Calculated properties

Crystal & Functional & Remark & Vibrational entropy S_vib at room temperature [k_B per atom] & Phonon zero-point energy [meV per atom] \\
\hline
amorphous Sb53Te28S19 & r²SCAN+rVV10 & a learned potential made the glass & 5.54 & 21.4 \\
melt-quenched amorphous Ta2O5-ZnO-TiO2-GeO2 (molar ratio 35.1:25.7:23:16.2) & r²SCAN+rVV10 & a learned potential made the glass & 2.41 & 71.5 \\